r2SCAN+SOC gives Pd₄Zn₂AgSn (space group P4/mmm) a unit cell volume (Z = 1) of 123.8 Å³.
r2SCAN+rVV10 gives ScAuSi (space group F4̄3m) a unit cell volume of 231.4 Å³, a number of formula units Z of 4 and a volume per atom of 19.28 Å³.
PBEsol gives Sc₆Ag₅Sn (space group Immm) a cell volume V (Z = 2) of 474.8 Å³.
r2SCAN+U predicts that Mn3O5F (space group C2/m) has a unit cell volume (36 atoms) of 352.8 Å³.
r²SCAN predicts that TmAl₃ (space group Pm3̄m) has a volume of the conventional unit cell (4 atoms) of 74.11 Å³ and a volume per atom of 18.53 Å³.
r2SCAN+D3(BJ)-ATM predicts that VTiSiC3 (space group P3m1) has a conventional cell volume (6 atoms) of 68.96 Å³.
PET-OMAD-S (machine-learned potential) predicts that MoAs2 (space group Cmc21) has a volume of the conventional unit cell (Z = 4) of 200.5 Å³.
r²SCAN gives Cu₅Sn (space group C2) a volume of the unit cell of 157.6 Å³ and a number of formula units Z of 2.
PBEsol predicts that In₂S₃ (indium sulfide) (space group C2/m) has a unit cell volume of 455.6 Å³, a number of atoms in the cell of 20 and a volume per atom of 22.78 Å³.
optB86b-vdW predicts that YBiTe (space group P4/nmm) has a unit cell volume (Z = 2) of 176.8 Å³ and a volume per atom of 29.46 Å³.
HSE06 gives CsRuO₂ (space group I4̄2d) a conventional cell volume of 296.2 Å³ and a number of formula units Z of 4.
HSE06 predicts that ZrTiZn (space group I4mm) has a cell volume of 110.4 Å³ and a number of atoms in the cell of 6.
PBEsol gives Pb₂SnTiO₆ (space group P4mm) a conventional cell volume of 130.3 Å³ and a number of atoms in the cell of 10.
r2SCAN+U predicts that scheelite-type gadolinium vanadate has a unit cell volume of 292.6 Å³ and a number of atoms in the cell of 24.
PBEsol predicts that Ge₂Si₅C (space group I4̄) has a conventional cell volume (Z = 2) of 280.6 Å³.
r²SCAN predicts that Ta₄Nb₃Fe (space group P4/mmm) has a unit cell volume of 137.1 Å³ and a number of formula units Z of 1.
r²SCAN gives Ba₂Pd₃Si₅ (space group Ibam) a unit cell volume (40 atoms) of 794.8 Å³.
r²SCAN predicts that Y₂Cu₃Si (space group Pmm2) has a conventional cell volume of 110.2 Å³ and a number of atoms in the cell of 6.
r²SCAN gives Mn₂MoGe (space group I4/mmm) a cell volume of 114.0 Å³, a number of formula units Z of 2 and a volume per atom of 14.25 Å³.
MACE-MPA-0 (machine-learned potential) gives TaNbRh₆Co₆Al₂ (space group Imm2) a unit-cell volume of 429.0 Å³ and a number of formula units Z of 2.
r2SCAN+U predicts that Ca₃Co₂Ge₃O₁₂ (space group Ia3̄d) has a volume of the unit cell (160 atoms) of 1861 Å³.
r2SCAN+rVV10 gives Y2Ni2I (space group P63/mmc) a unit cell volume (10 atoms) of 227.6 Å³.
r²SCAN gives Zn₂InPN₄ (space group Pmn2₁) a unit cell volume (16 atoms) of 184.1 Å³.
PBEsol predicts that Sr₂La₂O₂S₃ (space group C2/m) has a volume of the conventional unit cell (Z = 2) of 441.1 Å³.